## Ag3VSe3S (space group R3m, rhombohedral)
r2SCAN and r2SCAN+rVV10 results
high-frequency dielectric constant: 6.09
ε0 − ε∞: 0.56
real part of the refractive index: 2.47
refractive index anisotropy (Δn): 0.052
reflectance R (hν < Eg): 0.179
αel: 33.0 Å³ per formula unit

## NASICON-type KZr2(AsO4)3
DFT-r2SCAN results
high-frequency dielectric constant: 2.99
ε0 − ε∞: 7.31
real part of the refractive index: 1.73
refractive index anisotropy (Δn): 0.010
reflectance R (hν < Eg): 0.072
αel: 28.1 Å³ per formula unit

## sodium lithium indium fluoride Na3Li3In2F12 (space group Ia-3d, cubic)
DFT-HSE06 results
high-frequency dielectric constant: 1.93
real part of the refractive index: 1.39
refractive index anisotropy (Δn): 0.000
reflectance R (hν < Eg): 0.027
αel: 14.1 Å³ per formula unit

## C14H14CoN8O2 (space group P2_1/c, monoclinic)
DFT-HSE06 results
high-frequency dielectric constant: 2.97
real part of the refractive index: 1.72
refractive index anisotropy (Δn): 0.327
reflectance R (hν < Eg): 0.071
αel: 35.2 Å³ per formula unit